Simulation summary

CoAsTe (Pmn21) by r2SCAN meta-GGA -> ratio of absorption cross-section to particle volume for a small sphere suspended in water at wavelengths of 400 to 700 nm 7.5 μm²/μm³, ratio of absorption cross-section to particle volume for a small sphere suspended in water at wavelengths of 700 to 1350 nm 1.7 μm²/μm³
magnesium aluminum sulfide MgAl5S8 (F-43m) by r2SCAN meta-GGA -> ratio of absorption cross-section to particle volume for a small sphere suspended in water at wavelengths of 400 to 700 nm 2.4 μm²/μm³, ratio of absorption cross-section to particle volume for a small sphere suspended in water at wavelengths of 700 to 1350 nm 23 μm²/μm³
intermetallic ScMgZn2 (Fm-3m) by r2SCAN meta-GGA -> ratio of absorption cross-section to particle volume for a small sphere suspended in water at wavelengths of 400 to 700 nm 16 μm²/μm³, ratio of absorption cross-section to particle volume for a small sphere suspended in water at wavelengths of 700 to 1350 nm 6.0 μm²/μm³
intermetallic PdPtAuIn (F-43m) by r2SCAN meta-GGA -> ratio of absorption cross-section to particle volume for a small sphere suspended in water at wavelengths of 400 to 700 nm 27 μm²/μm³, ratio of absorption cross-section to particle volume for a small sphere suspended in water at wavelengths of 700 to 1350 nm 5.3 μm²/μm³
chromium boride Cr5B3 (I4/mcm) by r2SCAN meta-GGA -> ratio of absorption cross-section to particle volume for a small sphere suspended in water at wavelengths of 400 to 700 nm 12 μm²/μm³, ratio of absorption cross-section to particle volume for a small sphere suspended in water at wavelengths of 700 to 1350 nm 5.3 μm²/μm³
intermetallic TaRuRhCu (F-43m) by r2SCAN meta-GGA -> ratio of absorption cross-section to particle volume for a small sphere suspended in water at wavelengths of 400 to 700 nm 9.4 μm²/μm³, ratio of absorption cross-section to particle volume for a small sphere suspended in water at wavelengths of 700 to 1350 nm 4.5 μm²/μm³
zirconium rhodium iridium silicide Zr2RhIr3Si4 (P-4m2) by r2SCAN meta-GGA -> ratio of absorption cross-section to particle volume for a small sphere suspended in water at wavelengths of 400 to 700 nm 13 μm²/μm³, ratio of absorption cross-section to particle volume for a small sphere suspended in water at wavelengths of 700 to 1350 nm 5.9 μm²/μm³
intermetallic YCu2Zn2 (I4/mmm) by r2SCAN meta-GGA -> ratio of absorption cross-section to particle volume for a small sphere suspended in water at wavelengths of 400 to 700 nm 31 μm²/μm³, ratio of absorption cross-section to particle volume for a small sphere suspended in water at wavelengths of 700 to 1350 nm 2.2 μm²/μm³
intermetallic MgAgIn2 (I4/mmm) by r2SCAN meta-GGA -> ratio of absorption cross-section to particle volume for a small sphere suspended in water at wavelengths of 400 to 700 nm 6.5 μm²/μm³, ratio of absorption cross-section to particle volume for a small sphere suspended in water at wavelengths of 700 to 1350 nm 1.5 μm²/μm³
intermetallic Zr2Ir3Ga (P63/mmc) by r2SCAN meta-GGA -> ratio of absorption cross-section to particle volume for a small sphere suspended in water at wavelengths of 400 to 700 nm 12 μm²/μm³, ratio of absorption cross-section to particle volume for a small sphere suspended in water at wavelengths of 700 to 1350 nm 3.8 μm²/μm³
Zr2TaRh (P4/mmm) by r2SCAN meta-GGA -> ratio of absorption cross-section to particle volume for a small sphere suspended in water at wavelengths of 400 to 700 nm 16 μm²/μm³, ratio of absorption cross-section to particle volume for a small sphere suspended in water at wavelengths of 700 to 1350 nm 3.9 μm²/μm³
intermetallic Sc5Mg2Ni2Cu (P4/mbm) by r2SCAN meta-GGA -> ratio of absorption cross-section to particle volume for a small sphere suspended in water at wavelengths of 400 to 700 nm 22 μm²/μm³, ratio of absorption cross-section to particle volume for a small sphere suspended in water at wavelengths of 700 to 1350 nm 6.4 μm²/μm³